DFT results

orthorhombic ZrSnS$_{4}$ (Cmmm)
functional: PET-OMat-S (machine-learned potential)
unit cell volume: 284.2 Å³
number of formula units Z: 2
volume per atom: 23.69 Å³

CaCuZnMnSe4 (P3m1)
functional: DFT (r2SCAN)
unit cell volume: 560.9 Å³
number of atoms in the cell: 24

trigonal PdTe$_{2}$ (P$\bar{3}$m1)
functional: rVV10
unit cell volume (Z = 1): 78.38 Å³

Li8ZrO6 (R-3)
functional: DFT-PBE
unit cell volume (hexagonal axes, Z = 3): 409.0 Å³

trigonal Ge$_{2}$SbAsTe$_{5}$ (P3m1)
functional: rev-vdW-DF2
unit cell volume: 259.6 Å³
number of formula units Z: 1

monoclinic Rb$_{3}$AgU$_{2}$Se$_{6}$ (C2/m)
functional: r²SCAN+rVV10
unit cell volume: 726.7 Å³
number of atoms in the cell: 24

trigonal Ti$_{2}$SiO$_{6}$ (P$\bar{3}$1m)
functional: MACE-MPA-0 (machine-learned potential)
unit cell volume (9 atoms): 85.38 Å³

hexagonal Mn$_{2}$RhN (P$\bar{6}$m2)
functional: DFT (r2SCAN)
unit cell volume: 39.63 Å³
number of atoms in the cell: 4

orthorhombic BaBiCuSe$_{3}$ (Cmcm)
functional: DFT-PBEsol
unit cell volume (24 atoms): 619.0 Å³

ZnV2O6 (Amm2)
functional: hybrid DFT (HSE06)
unit cell volume (Z = 2): 269.1 Å³

trigonal Lu$_{2}$Pt$_{3}$PdGa$_{2}$ (P3m1)
functional: DFT (LDA)
unit cell volume (Z = 1): 137.5 Å³
volume per atom: 17.19 Å³

rhombohedral BeHg$_{3}$TeS$_{3}$ (R3m)
functional: PET-OMat-S (machine-learned potential)
unit cell volume (hexagonal axes): 614.3 Å³
number of formula units Z: 3